Simulation summary

As1 Rh4 Sn3 (Pm, no. 6) by DFT (r2SCAN) → calculated energy gap 0.00 eV
Co2 P1 Si1 (P21/c, no. 14) by DFT (r2SCAN) → calculated energy gap 0.00 eV
Ru3As7P5 (P1) by hybrid DFT (HSE06) → calculated energy gap 1.45 eV
Hg1 O7 P2 Pd1 (C2/c, no. 15) by hybrid DFT (HSE06) → calculated energy gap 3.42 eV
F3 Li2 Rb1 (I4/mmm, no. 139) by hybrid DFT (HSE06) → calculated energy gap 9.48 eV
As3 Se1 Sn4 (I4/mmm, no. 139) by DFT-PBEsol → calculated energy gap 0.00 eV
PaU2S6 (Immm) by hybrid DFT (HSE06) → calculated energy gap 0.76 eV
Be2 Mg1 S3 (I-4m2, no. 119) by hybrid DFT (HSE06) → calculated energy gap 4.09 eV
Mn1 N3 Zr2 (Immm, no. 71) by DFT (r2SCAN) → calculated energy gap 0.00 eV
Al1 Mo6 Rh1 (Pm-3, no. 200) by hybrid DFT (HSE06) → calculated energy gap 0.00 eV
C14H12O3N4 (P21, no. 4) by hybrid DFT (HSE06) → calculated energy gap 2.50 eV
Pr2AlNiO6 (R-3) by HSE12s (remark: doubtful: the run may have ended in a false, metastable or unconverged electronic or spin state) → calculated energy gap 0.00 eV